Calculated properties

According to HSE06, monoclinic Rb2BeO2 (No. 14) has a calculated VBM–CBM gap of 4.29 eV.
According to GGA-PBEsol, monoclinic AlGaO3 (No. 15) has a V/N of 9.8 Å³/atom.
According to r2SCAN+rVV10 shifted to the HSE06 gap, Rb2ZnSe2 (Ibam) has a long-wavelength limit of the optical refractive index n_∞ of 2.05, an optical dielectric constant of 4.19, an optical constant n at 589 nm of 2.14, a double refraction at long wavelengths of 0.085, a birefringence at 589 nm of 0.097 and a ν_d of 14.
According to HSE06, hexagonal Re3C (No. 187) has a V/N of 12.2 Å³/atom.